With r2SCAN, we obtain for BaPd3 intermetallic (space group #166) a logarithmic derivative of the magnetic moment with respect to volume of 7.39 and an inverse volume compressibility of 92.7 GPa.
Calculations on Ti2SbP (space group #194) with SCAN+rVV10 yield a formation energy of -1.0 eV/atom.
With r2SCAN, we obtain for HoBi(AsO4)2 (space group I-4m2) (remark: 4f levels left out) an energy above the convex hull of 16 meV per atom, a ρ of 6.66 g/cc and a DFT+SOC formation energy of -1.982 eV/atom.
Calculations on a N-for-O substitution (N_O) in Tl2(IO3)3 (space group #2) (atomic position 2i: 0.47, 0.62, 0.81) with r2SCAN with HSE06 band edges (remark: further charges may be stable) yield an unpaired-spin count for q = +3 of 0.00, an unpaired-spin count for q = +2 of 1 and an unpaired-spin count for q = -1 of 0.00.
With Boltzmann equation in r2SCAN, we obtain for barium antimonide (Ba5Sb4) (space group #64) a fraction of the phonon thermal conductivity carried by interband tunneling at 300 K (r2SCAN BTE) of 16.00 %, a κL,max/κL,min at 300 K (r2SCAN, BTE) of 1.15, a r2SCAN BTE phonon thermal conductivity κph in the direction of poorest heat conduction at 300 K of 0.83 W m-1 K-1, an average phonon linewidth-to-frequency ratio at 300 K from the Boltzmann transport equation with r2SCAN of 2.20 % and a directionally averaged lattice contribution to the thermal conductivity at 300 K (DFT, r2SCAN) of 0.90 W m-1 K-1.
With r2SCAN+SOC, we obtain for n-type conduction in magnesium cadmium zinc oxide (MgCdZn2O4) (space group #121) an absolute Seebeck coefficient S(T = 300 K) at doping level N = 1e+18 cm⁻³ of -305 uV/K, an absolute Seebeck coefficient S(T = 300 K) at doping level N = 1e+19 cm⁻³ of -130 uV/K and an absolute Seebeck coefficient S(T = 300 K) at doping level N = 1e+20 cm⁻³ of -36 uV/K.
Calculations on Sc2RhPt9 intermetallic (space group #123) with r2SCAN yield a magnon bandwidth of 229 meV.
Calculations on AuGaTe3 (space group P-1) with r2SCAN+rVV10 yield a mean energy of the filled tellurium 5s states measured from the Fermi level of -11.33 eV, an electron occupation of the 5p subshell per tellurium atom of 4.2 and a mean energy of the filled tellurium 5p states measured from the Fermi level of -2.97 eV.
Calculations on CdAlGaSe3Te (space group #1) (-1.5% (100) biaxial strain) with PBEsol yield a lowest zone-center optical phonon frequency (negative if imaginary) of 56.54 cm^-1, a mean high-frequency relative permittivity of 7.733 and a static refractive index n(0) averaged over directions of 2.781.
Calculations on Li6Ho(BO3)3 (space group #14) with r2SCAN yield an electron occupation of the 5d subshell per holmium atom of 1.2, a centre of gravity of the occupied Ho 5d states with respect to the top of the valence band of -3.13 eV, an electron occupation of the 2p subshell per boron atom of 1.1, a centre of gravity of the occupied B 2p states with respect to the top of the valence band of -4.23 eV, an electron occupation of the 2p subshell per oxygen atom of 5.1 and a centre of gravity of the occupied O 2p states with respect to the top of the valence band of -2.54 eV.
With r2SCAN+rVV10, we obtain for CrSbS3 (chromium antimony trisulfide) (space group #11) a B0 of 39 GPa.
With r2SCAN, we obtain for Sc3ZrRh intermetallic (space group #12) a Vzz at the Zr nucleus of -4.45 ×10²¹ V/m², a zirconium electric field gradient (EFG) asymmetry parameter of 0.61, a magnitude of the Zr quadrupole coupling constant of 18.9 MHz, a highest-frequency Zr NQR line of 5.35 MHz, a Vzz at the Rh nucleus of -4.38 ×10²¹ V/m² and a rhodium electric field gradient (EFG) asymmetry parameter of 0.02.
Calculations on cobalt germanide (Co3Ge) (space group #194) with r2SCAN yield a ρλ along the worst axis of 12.3 ×10⁻¹⁶ Ω m² and a degree of transport spin polarisation of 76 %.
Calculations on hafnium titanium silicide (Hf3TiSi4) (space group #6) with r2SCAN yield a Vzz at the Ti nucleus of -0.58 ×10²¹ V/m², a titanium electric field gradient (EFG) asymmetry parameter of 0.15, a magnitude of the Ti quadrupole coupling constant of 3.48 MHz and a highest-frequency Ti NQR line of 0.744 MHz.
Calculations on a Lu-for-Sc substitution (Lu_Sc) in ScNi2Cu4 intermetallic (space group #139) (1-in-4 replacement) with PET-MAD-S 1.6 (machine-learned potential) yield a substitution energy of -0.1 eV.
With r2SCAN, we obtain for uranium niobium germanide (U2Nb3Ge4) (space group #62) a net magnetization of 0.0 Bohr magnetons per atom.
With TASK, we obtain for Ni7CuIn4 intermetallic (space group #187) a DOS near EF (about ±0.4 eV) of 0.612 states/eV per atom.
With r2SCAN, we obtain for Y2FeCo2 intermetallic (space group #64) a B0 of 88 GPa.
Calculations on GdPdIn intermetallic (space group #62) with r2SCAN yield a ρ of 9.42 g/cc, a formation energy with respect to competing phases of 25 meV per atom, an E_coh per atom of 4.34 eV/atom and an electronic density of states at the Fermi level N(EF) of 0.45 per eV per atom.
Calculations on Cu2GaBS4 (space group #82) with r2SCAN yield an inverse volume compressibility of 101 GPa.
Calculations on PtNb2S4Se2 (space group #12) (biaxially strained by +2.4% in the (010) plane, cell otherwise fixed) with HSE06+D3(BJ) yield a DOS near EF (about ±0.2 eV) of 0.137 states/eV per atom.
Calculations on sodium neodymium ruthenium oxide (NaNd2RuO6) (space group #14) (for T = 600 K) with r2SCAN yield a lattice thermal conductivity along the a axis of 1.7 W m-1 K-1, a lattice thermal conductivity κl in the b direction of 1.9 W m-1 K-1 and a lattice thermal conductivity κl in the c direction of 1.6 W m-1 K-1.
With r2SCAN+SOC, we obtain for zirconium gallium boride (Zr2GaB) (space group #166) (biaxially strained by +1% in the (11-20) plane, cell otherwise fixed) a computed band gap of 0.0 eV.
Calculations on melt-quenched amorphous silicon phosphorus oxide (P/(Si+P) = 0.26) with r2SCAN+rVV10 (remark: a learned potential made the glass; the cells have voids) yield an optical dielectric constant of 2.16 and a static dielectric constant ε0 of 4.15.
With HSE06, we obtain for Sn3S2Br2 (space group C2/m) a computed minimum direct band gap of 1.72 eV, a computed band-gap energy (incl. SOC) of 1.31 eV and a computed minimum direct band gap with spin-orbit coupling of 1.66 eV.
With r2SCAN, we obtain for Ir-193 Mossbauer data on Sc4Ir3Al16 intermetallic (space group #123) an average Mössbauer isomer shift (IS) referenced to iridium metal of 0.71 mm/s.
Calculations on calcium platinum silver germanide (Ca2Pt3AgGe4) (space group #115) with r2SCAN yield a 450 nm reflectance of 46 %, a 550 nm reflectance of 60 %, a 633 nm reflectance of 67 % and a 650 nm reflectance of 68 %.
With r2SCAN+D3(BJ)-ATM, we obtain for an atomically thin sheet of Sn4PtS8Se2 (space group #8) (1L nanosheet) a surface ionization energy of 6.4 eV.
Calculations on BaDy2NiO5 (space group Immm) with r2SCAN+U and HSE06 yield a maximum polar-mode LO frequency ωLO of 807 cm^-1.
With r2SCAN+SOC, we obtain for WCr (space group Pm-3m) a m_orb(W) for M ∥ a of -0.008 μB.
Calculations on rubidium potassium fluoride (Rb2KF6) (space group #6) with r2SCAN yield a me* (⊥ ab) of 2.0 m_0 and an electron effective mass along b of 33 m_0.
Calculations on a neutral Ga-on-Ir antisite in La2Ir3Ga (space group R-3m) (24-atom cell) with PBEsol yield a DOS near EF (about ±0.4 eV) of 0.550 states/eV per atom.